SrSnNbN3 (space group P-3m1) by r2SCAN meta-GGA => conventional cell volume 198.7 Å³, number of formula units Z 2
PbCuF6 (space group R-3) by PET-OMat-S (machine-learned potential) => unit cell volume (hexagonal axes, Z = 3) 365.6 Å³